Simulation summary

r2SCAN+rVV10 predicts that CsCdAlSb2 in Cmme has an energy above the hull (EAH) of 60 meV per atom, a cohesion energy of 2.64 eV/atom, a mass per unit volume of 4.83 g cm⁻³ and an E_form (SOC) of -0.355 eV/atom. DFT (r2SCAN) predicts that MgCd₂OsO₆ in P2₁/c has an energy above the hull (EAH) of 0.0 meV per atom, a cohesion energy of 4.46 eV/atom, a mass per unit volume of 7.86 g cm⁻³ and an E_form (SOC) of -1.560 eV/atom. r2SCAN+rVV10 predicts that KNaPaBr6 in P-31c has an energy above the hull (EAH) of 16 meV per atom, a cohesion energy of 3.77 eV/atom, a mass per unit volume of 3.97 g cm⁻³ and an E_form (SOC) of -1.791 eV/atom. r2SCAN+rVV10 predicts that PbO in Fmm2 has an energy above the hull (EAH) of 69 meV per atom, a cohesion energy of 4.18 eV/atom, a mass per unit volume of 8.74 g cm⁻³ and an E_form (SOC) of -1.082 eV/atom. Experiment gives PbO (phase not stated) a cohesive energy of 662 kJ/mol, or 3.43 eV per atom (heats of formation), a density of 9.53 g/cm³ and a formation enthalpy of -217.86 kJ/mol, or -1.129 eV/atom (298 K). r2SCAN+rVV10 gives Rb₃GdAs₂S₈ in C2/c an energy above the hull (EAH) of 0.0 meV per atom, a cohesion energy of 3.77 eV/atom and a mass per unit volume of 3.41 g cm⁻³. DFT (r2SCAN) gives SrNiUSe₃ in Cmcm an energy above the hull (EAH) of 47 meV per atom, a cohesion energy of 4.79 eV/atom, a mass per unit volume of 7.09 g cm⁻³ and an E_form (SOC) of -1.536 eV/atom. DFT (r2SCAN) predicts that Sr3MgRu2O9 in P-3m1 has an energy above the hull (EAH) of 0.0 meV per atom, a cohesion energy of 5.36 eV/atom and a mass per unit volume of 5.76 g cm⁻³. r2SCAN+U+rVV10 gives Ca₃VCl₈ in R3̄m an energy above the hull (EAH) of 41 meV per atom and a mass per unit volume of 2.42 g cm⁻³. r2SCAN+rVV10 gives AuAlTe₂ in Pccm an energy above the hull (EAH) of 32 meV per atom, a cohesion energy of 3.46 eV/atom, a mass per unit volume of 6.42 g cm⁻³ and an E_form (SOC) of -0.295 eV/atom. r2SCAN+U predicts that BaSrBiFeO6 in F-43m has an energy above the hull (EAH) of 21 meV per atom, a mass per unit volume of 7.08 g cm⁻³ and an E_form (SOC) of -2.114 eV/atom. DFT (r2SCAN) predicts that Li₅SbO₄ in P2₁/m has an energy above the hull (EAH) of 72 meV per atom, a cohesion energy of 4.05 eV/atom, a mass per unit volume of 3.29 g cm⁻³ and an E_form (SOC) of -1.864 eV/atom. DFT (r2SCAN) predicts that TlAcNb₂O₇ in P4/mmm has an energy above the hull (EAH) of 25 meV per atom, a cohesion energy of 6.39 eV/atom, a mass per unit volume of 7.10 g cm⁻³ and an E_form (SOC) of -2.878 eV/atom. r2SCAN+U+rVV10 gives FeSb(PO4)2 in P21/m an energy above the hull (EAH) of 44 meV per atom, a mass per unit volume of 4.08 g cm⁻³ and an E_form (SOC) of -2.095 eV/atom. r2SCAN+rVV10 gives Nb₃TeCl₇ in P3̄m1 an energy above the hull (EAH) of 0.0 meV per atom, a cohesion energy of 4.46 eV/atom, a mass per unit volume of 4.18 g cm⁻³ and an E_form (SOC) of -1.545 eV/atom. r2SCAN+rVV10 gives CdIn₆Cl₈ in R3̄ an energy above the hull (EAH) of 32 meV per atom, a cohesion energy of 2.91 eV/atom and a mass per unit volume of 4.06 g cm⁻³. r2SCAN+rVV10 gives SnGe₂F₆ in C2/c an energy above the hull (EAH) of 81 meV per atom, a cohesion energy of 4.13 eV/atom, a mass per unit volume of 4.38 g cm⁻³ and an E_form (SOC) of -2.250 eV/atom. DFT (r2SCAN) gives Na2HoMoO4(PO4) in Ibca (remark: 4f levels left out) an energy above the hull (EAH) of 21 meV per atom and a mass per unit volume of 4.19 g cm⁻³. r2SCAN+rVV10 predicts that Ba₆P₂NBr₃ in C2/m has an energy above the hull (EAH) of 25 meV per atom, a cohesion energy of 4.18 eV/atom and a mass per unit volume of 4.62 g cm⁻³. r2SCAN+U predicts that cubic perovskite LaCrO₃ has an energy above the hull (EAH) of 40 meV per atom and a mass per unit volume of 6.82 g cm⁻³. Measurements on LaCrO3 (perovskite, Pnma) find a density of 6.74 g/cm³. r2SCAN+rVV10 gives SrPbBr₄ in P2/m an energy above the hull (EAH) of 50 meV per atom, a cohesion energy of 3.52 eV/atom, a mass per unit volume of 4.74 g cm⁻³ and an E_form (SOC) of -1.640 eV/atom. r2SCAN+rVV10 gives CsLuSe₂ in R3̄m an energy above the hull (EAH) of 0.0 meV per atom, a cohesion energy of 4.66 eV/atom and a mass per unit volume of 6.32 g cm⁻³. r2SCAN+U+rVV10 gives Tl₂CuCoO₄ in Fddd an energy above the hull (EAH) of 242 meV per atom, a mass per unit volume of 6.43 g cm⁻³ and an E_form (SOC) of -0.671 eV/atom. r2SCAN+rVV10 predicts that CsZnGaBr₄ in P2₁/m has an energy above the hull (EAH) of 53 meV per atom, a cohesion energy of 2.83 eV/atom and a mass per unit volume of 4.30 g cm⁻³. DFT (r2SCAN) gives PtSiS in Pca2₁ an energy above the hull (EAH) of 0.0 meV per atom, a cohesion energy of 5.26 eV/atom, a mass per unit volume of 8.64 g cm⁻³ and an E_form (SOC) of -0.816 eV/atom. DFT (r2SCAN) gives RbK₂H₃ in P3̄m1 an energy above the hull (EAH) of 4 meV per atom, a cohesion energy of 1.85 eV/atom and a mass per unit volume of 1.92 g cm⁻³. DFT (r2SCAN) predicts that YAgHfS₄ in Imma has an energy above the hull (EAH) of 0.0 meV per atom, a cohesion energy of 5.28 eV/atom, a mass per unit volume of 5.10 g cm⁻³ and an E_form (SOC) of -1.678 eV/atom. DFT (r2SCAN) predicts that Gd₂LuSbO₇ in Imma has an energy above the hull (EAH) of 8 meV per atom, a cohesion energy of 6.33 eV/atom, a mass per unit volume of 8.14 g cm⁻³ and an E_form (SOC) of -3.158 eV/atom. r2SCAN+U predicts that CoIn₂SnO₆ in R3 has an energy above the hull (EAH) of 26 meV per atom, a mass per unit volume of 6.93 g cm⁻³ and an E_form (SOC) of -1.777 eV/atom. DFT (r2SCAN) gives SrMgSbF in P4/nmm an energy above the hull (EAH) of 24 meV per atom, a cohesion energy of 3.89 eV/atom, a mass per unit volume of 4.45 g cm⁻³ and an E_form (SOC) of -2.154 eV/atom. r2SCAN+U+rVV10 predicts that Na₃Tl₃VCl₈ in R3̄m has an energy above the hull (EAH) of 41 meV per atom, a mass per unit volume of 4.16 g cm⁻³ and an E_form (SOC) of -1.554 eV/atom. r2SCAN+U predicts that NaNi(SO₄)₂ in P3̄ has an energy above the hull (EAH) of 86 meV per atom and a mass per unit volume of 3.22 g cm⁻³. r2SCAN+rVV10 predicts that YCdInCl₆ in P3̄1c has an energy above the hull (EAH) of 37 meV per atom, a cohesion energy of 3.67 eV/atom and a mass per unit volume of 3.25 g cm⁻³.